Calculated properties

- LaAuO (P4/nmm), holes: r²SCAN + SOC (remark: The undoped crystal's own electrons and holes change the coefficient by 10 μV/K or more up to 10¹⁹ per cm³ at 600 K and up to 10²⁰ at 900 K, and the second set's often at heavier doping and lower temperature too. Those values, of which some even have their sign reversed, hang on the gap, and on giving electrons and holes the same relaxation time. r2SCAN usually makes a gap too narrow. HSE06 gives these bands a gap of 0.34 eV) Seebeck coefficient α for a doping density of 1e+18/cm³ at 900 K -143 μV K⁻¹, Seebeck coefficient α for a doping density of 1e+19/cm³ at 900 K -22 μV K⁻¹, Seebeck coefficient α for a doping density of 1e+20/cm³ at 900 K 284 μV K⁻¹, Seebeck coefficient α for a doping density of 1e+21/cm³ at 900 K 167 μV K⁻¹
- SrCaZn3 intermetallic (No. 63), spin-orbit: if heavy: isotropic Eliashberg theory in r²SCAN Tc (isotropic Migdal–Eliashberg) 1.2 K